{"formula": "CaBi2Ta2O9", "sg": "Cmc21", "xc": "hybrid DFT (HSE06)", "high-frequency dielectric constant ε_∞": 4.88, "n": 2.21, "birefringence Δn": 0.023, "reflectance in the transparent region below the gap": 0.142, "electronic dipole polarizability [Å³ per formula unit]": 25.2}
{"formula": "Sr2Rh4InSn3", "sg": "P-4m2", "xc": "DFT (r2SCAN)", "reflectivity for light of wavelength 450 nm [%]": 52, "reflectivity for light of wavelength 550 nm [%]": 56, "reflectivity for light of wavelength 633 nm [%]": 59, "reflectivity for light of wavelength 650 nm [%]": 60}
{"formula": "SrCaFeO4", "sg": "I4mm", "xc": "r2SCAN+U", "shear modulus G [GPa]": 73.5, "modulus of elasticity in tension [GPa]": 186, "Poisson's ratio": 0.27, "crystal density [g cm⁻³]": 4.68, "bulk modulus B [GPa]": 134, "Ranganathan–Ostoja-Starzewski anisotropy index": 0.03}
{"formula": "Hf2InB", "sg": "P6_3/mmc", "xc": "DFT (r2SCAN)", "λ_dip (reflectance) [nm]": 470, "reflectivity at the dip [%]": 38}
{"formula": "CuTe2", "sg": "Pnnm", "xc": "r2SCAN+rVV10", "optical dielectric constant (real part, 633 nm)": -3.1, "imaginary part of the dielectric function at 633 nm": 20}
{"formula": "NbS", "sg": "P-6m2", "xc": "DFT (r2SCAN)", "frequency-pressure slope of the highest phonon mode [cm-1/GPa]": 4.2, "−∂ln ν/∂ln V for the topmost phonon mode": 2.12, "min. Grüneisen γ (modes ≥ 50 cm-1)": 1.6, "incompressibility [GPa]": 187}
{"formula": "NbCuAl", "sg": "I4mm", "case": "(100) surface, 8.6 Å film", "xc": "DFT (r2SCAN)", "surface energy per unit area [J/m^2]": 2.29}
{"formula": "I-43d Y2C3(100) on I41/amd BaCu2O2(001)", "xc": "r2SCAN+rVV10 with HSE06 band edges", "remark": "this method failed a lab check: a barrier's change between two metals on one substrate", "φ_Bn [eV]": 0.20, "φ_Bp [eV]": 2.38}
{"formula": "β-Y2Si2O7", "sg": "C2/m", "experiment": "Y2Si2O7 (phase not stated): refractive index 1.731 (at 589 nm, least principal value)", "xc": "DFT (PBEsol)", "mean clamped-ion dielectric constant": 3.284, "polarization-averaged long-wavelength refractive index": 1.812}
{"formula": "C7H6BFO3", "sg": "P-1", "xc": "r2SCAN+rVV10", "average on-site force constant of C [N/m]": 773, "average on-site force constant of H [N/m]": 232, "average on-site force constant of B [N/m]": 648, "average on-site force constant of O [N/m]": 498, "average on-site force constant of F [N/m]": 253}
{"formula": "MgMnV(BO3)2", "sg": "Pnn2", "xc": "DFT (r2SCAN)", "calculated direct band gap [eV]": 2.07}
{"formula": "Sc5PtAu4", "sg": "P4/mmm", "xc": "WC", "calculated band gap E_g [eV]": 0.00}
{"formula": "Tl3MnCl5", "sg": "I4/mcm", "xc": "r2SCAN+U+rVV10", "average on-site plus induced spin moment μ_s per Mn [μB]": 5}
{"formula": "cubic CdTe(110)/cubic AgI(110) junction", "xc": "r2SCAN+rVV10 with HSE06 band edges", "remark": "not checked against measurements", "valence band discontinuity ΔE_v (positive if higher in CdTe) [eV]": 0.33, "conduction band discontinuity ΔE_c (positive if higher in CdTe) [eV]": -0.66}
{"formula": "BaCuTe2Se4", "sg": "I-42m", "xc": "r2SCAN+rVV10", "V/N [Å3/atom]": 27.2}
{"formula": "Mg9In2Sn", "sg": "P4/mmm", "xc": "DFT (r2SCAN)", "Drude plasma energy ħΩ_p [eV]": 6.87, "root mean square (RMS) electron velocity on the Fermi surface [×10⁵ m/s]": 10.4, "ρλ [×10⁻¹⁶ Ω m²]": 11.3, "lowest Drude plasma frequency [eV]": 6.50, "maximum plasma frequency [eV]": 7.05, "resistivity scaling figure of merit ρλ for the best axis [×10⁻¹⁶ Ω m²]": 10.9}
{"formula": "HfTi5C5 (20-1) surface", "sg": "C2/m", "case": "Ti3C2 termination above Ti", "xc": "DFT (r2SCAN)", "work function Φ [eV]": 3.89}
{"formula": "Li8SbS6", "sg": "R-3", "xc": "DFT (r2SCAN)", "hull distance [meV/atom]": 67, "cohesive energy (E_coh) [eV per atom]": 3.40, "crystal density [g cm⁻³]": 2.42, "formation enthalpy with spin-orbit coupling [eV per atom]": -1.209}
{"formula": "CaVNiAs2", "sg": "I-4m2", "case": "on the lattice of SrVNiAs2", "xc": "PBEsol+DMFT", "maximum PM-phase persistent d-shell moment [μB]": 0.988, "instantaneous d-shell moment (maximum over sites) [μB]": 2.126, "mass enhancement m*/m": 1.894}
{"formula": "C4H8MnN2O6", "sg": "C2/c", "xc": "hybrid DFT (HSE06)", "largest unsigned sphere-projected magnetic moment among manganese sites [μB]": 4.29}
{"formula": "GaAl2As3", "sg": "Cmc2_1", "xc": "LMBJ", "directionally averaged hole effective mass (harmonic mean) [m₀]": 0.313}
{"formula": "Ag2TiF8", "sg": "P-3m1", "xc": "r2SCAN shifted to the HSE06 gap", "static index of refraction (electronic only)": 2.22, "high-frequency dielectric constant ε_∞": 4.94, "index of refraction at 589 nm": 2.75, "double refraction at long wavelengths": 1.302, "Δn(589 nm)": 2.267, "reciprocal dispersive power": 1.6}
{"formula": "Nb6Ru5Pt", "sg": "C2/m", "xc": "DFT (r2SCAN)", "ratio of absorption cross-section to particle volume for a small sphere suspended in water at wavelengths of 400 to 700 nm [μm²/μm³]": 7.8, "ratio of absorption cross-section to particle volume for a small sphere suspended in water at wavelengths of 700 to 1350 nm [μm²/μm³]": 3.3}
{"formula": "cubic NiAl(110)/cubic ZrIr3(110) interface", "xc": "r2SCAN+rVV10", "separation work [J/m^2]": 4.66, "closest atomic contact across the interface [Å]": 2.55, "interfacial contact potential [eV]": 0.07}
{"formula": "PuHBr4", "sg": "P-1", "xc": "r2SCAN+rVV10", "average volume of plutonium atoms by Bader partitioning [Å^3]": 21.5, "average volume of hydrogen atoms by Bader partitioning [Å^3]": 3.9, "average volume of bromine atoms by Bader partitioning [Å^3]": 39.0}
{"formula": "diamond-cubic silicon", "case": "Al interstitial migration, 1+ charge state", "xc": "DFT (r2SCAN)", "diffusion barrier (at least along [1 0 -1]) [eV]": 1.31}
{"formula": "Sr3ScHf2As6", "sg": "C2/m", "xc": "r2SCAN+rVV10", "minimum hafnium–arsenic bond distance d_min [Å]": 2.74, "minimum scandium–arsenic bond distance d_min [Å]": 2.77, "minimum strontium–arsenic bond distance d_min [Å]": 3.07}
{"formula": "Zr2AsTe2", "sg": "R-3m", "xc": "r2SCAN+rVV10", "magnitude of C_Q(As) [MHz]": 10.7, "highest pure quadrupole resonance frequency of arsenic [MHz]": 5.35, "principal EFG component V_zz at the Te site [×10²¹ V/m²]": -3.13, "(V_xx − V_yy)/V_zz at the Te site": 0.00}
{"formula": "Sc3SbTe2", "sg": "Cmcm", "case": "(311) surface", "xc": "r2SCAN+rVV10", "surface energy per unit area [J/m^2]": 1.02}
{"formula": "NaAuC2", "sg": "P4/mmm", "xc": "DFT (r2SCAN)", "electron band mass [m₀]": 0.27}
{"formula": "Cd4Cl3FAt4", "sg": "I-42m", "xc": "rVV10", "lowest zone-centre optic mode frequency (negative when imaginary) [1/cm]": -91.42}
{"formula": "amorphous Hf55Al45 oxide", "xc": "r2SCAN+rVV10", "remark": "a learned potential made the glass", "mass per unit volume [g cm⁻³]": 7.236, "modulus of elasticity in tension [GPa]": 162.660, "avg. CN of cations": 5.650, "mean bond length [Å]": 1.997, "E_form [eV per atom]": -3.515}